Calculated properties

[DFT-PBEsol] orthorhombic FeCo2Pt5 in No. 38 (remark: another spin order may be lower): magnetic moment per formula unit = 8.61 μB
[DFT-r2SCAN] Ag2RhAu in Cmmm (remark: another spin order may be lower): magnetic moment per formula unit = 0.88 μB
[DFT-HSE06] barium tungsten oxide-II: magnetic moment per formula unit = 0.00 μB
[MS-B86bl] trigonal W3Cr3C2N4 in No. 156 (remark: another spin order may be lower): magnetic moment per formula unit = 7.42 μB
[DFT-r2SCAN] CsNaH2 in Cmce: magnetic moment per formula unit = 0.00 μB
[r2SCAN+U] rhombohedral Ni2PdTiO6 in No. 146: magnetic moment per formula unit = 0.00 μB
[r2SCAN+U] monoclinic Be2NiMnAl2O8 in No. 11: magnetic moment per formula unit = 0.00 μB
[DFT-r2SCAN] triclinic Li7Nb2O8 in No. 2: magnetic moment per formula unit = 0.00 μB